DFT results

compound & symmetry & case & theory & remark & result \\
\hline
I4/mcm Ni$_{2}$B (101) deposited on Fm$\bar{3}$m TaN (100) & - & - & r²SCAN+rVV10 & - & interface separation energy 3.63 J/m2; minimum interfacial distance 2.02 angstrom; contact potential difference (CPD) 2.03 eV \\
Co-Rh-Ga compound Co$_{3}$Rh$_{2}$Ga$_{8}$ & Cmmm & - & DFT (r2SCAN) & - & Ga 4p orbital occupancy per atom 2.1; DOS-weighted average of E − E$_{F}$ over occupied Ga 4p states -3.88 eV \\
SrPbGeO4 & P212121 & at 600 K & DFT (r2SCAN) & - & cubic force at classical thermal amplitudes (% of harmonic) 24; percentage share of four-phonon interactions in the scattering of heat-conducting phonons 19; 100 × κ$_{C}$/(κ$_{P}$ + κ$_{C}$) 43 \\
C$_{9}$H$_{4}$MnN$_{2}$O$_{4}$ & P2$_{1}$/c & - & r²SCAN+rVV10 & - & compression modulus 34 GPa \\
Zn$_{2}$Mg$_{2}$SSe$_{3}$ & P3m1 & +2% uniaxial strain along [11-20], other dimensions held & DFT (r2SCAN) & - & strain energy per atom 2.544 meV/atom; stress along the uniaxial loading direction (positive for tension) 1.693 GPa \\
Cr$_{2}$V$_{4}$Se$_{9}$ (chromium vanadium selenide) & C2/c & - & DFT (r2SCAN) & - & average Bader charge of Cr 1.24 e; average Bader charge of V 1.37 e; average Bader charge of Se -0.88 e \\
ordered LaSe$_{0.75}$S$_{0.25}$ & Pm$\bar{3}$m & - & PBEsol+SOC & doubtful: the k-mesh, or the interpolation on it, may be too coarse & DOS within ~0.2 eV of E$_{F}$ 0.550 states/eV per atom \\
Ba2PtAs3 & Fmmm & - & r²SCAN+rVV10 & - & calculated density 7.09 g/cc \\
La-Pb compound LaPb & I4$_{1}$/amd & - & DFT (PBEsol) & - & volume per atom 30.6 Å³ per atom \\
Mg-Rh-Bi compound Mg$_{5}$Rh$_{4}$Bi & P4/mmm & - & DFT (r2SCAN) & - & optical reflectivity R at 450 nm 59 %; optical reflectivity R at 550 nm 65 %; optical reflectivity R at 633 nm 71 %; optical reflectivity R at 650 nm 71 % \\
Ti$_{3}$SnO (titanium tin oxide) & Cmcm & - & DFT (r2SCAN) & - & real part of the dielectric function at 633 nm -0.77; imaginary permittivity ε″ at 633 nm 20 \\
MoRhCu2 & P4/mmm & on the lattice of TiRhCu2 & SG4 & - & DOS within ~0.2 eV of E$_{F}$ 1.176 states/eV per atom; mean carrier speed at the Fermi energy 3.009 10⁵ m/s \\
Y$_{2}$AuGe$_{2}$ (yttrium gold germanide) & P4/mbm & - & DFT (r2SCAN) & - & average Bader charge of Y 1.64 e; average Bader charge of Au -1.16 e; average Bader charge of Ge -1.06 e \\
Y-V-Ir compound Y$_{2}$VIr$_{3}$ & R$\bar{3}$m & - & LAK & doubtful: it includes the strain energy of another functional's geometry & formation energy from the elements -0.94 eV per atom \\
TiMnAs$_{2}$ (titanium manganese arsenide) & P$\bar{3}$m1 & - & DFT (r2SCAN) & - & titanium electric field gradient (V$_{zz}$) -2.97 ×10²¹ V/m²; titanium electric field gradient (EFG) asymmetry parameter 0.00; size of the Ti NMR quadrupolar coupling C$_{Q}$ 17.7 MHz; maximum titanium nuclear quadrupole resonance (NQR) frequency 3.80 MHz; manganese electric field gradient (V$_{zz}$) -3.18 ×10²¹ V/m²; manganese electric field gradient (EFG) asymmetry parameter 0.00 \\
AuSn$_{2}$As$_{3}$ (gold tin arsenide) & Cc & - & r²SCAN+SOC & The undoped crystal's own electrons and holes change the coefficient by 10 μV/K or more up to 10²⁰ per cm³ at 300 K, up to 10²⁰ at 600 K and up to 10²¹ at 900 K, and the second set's often at heavier doping and lower temperature too. Those values, of which some even have their sign reversed, hang on the overlap, and on giving electrons and holes the same relaxation time. r2SCAN can close a real gap. HSE06 gives these bands no gap & n$_{i}$ at 300 K 1.3e+20 cm⁻³; n$_{i}$ at 600 K 1.6e+20 cm⁻³; n$_{i}$ at 900 K 2.1e+20 cm⁻³ \\